| Formula | Space group | Functional | Energy above the convex hull [meV/atom] | Cohesive energy (E_coh) [eV/atom] | DOS at the Fermi level [per eV per atom] | Unrenormalized Sommerfeld coefficient γ_0 [mJ/(mol K²)] | Volumetric mass density [g cm⁻³] |
|---|---|---|---|---|---|---|---|
| YScNi | C2/m | DFT-r2SCAN | 51 | 4.53 | 0.81 | 5.73 | 4.80 |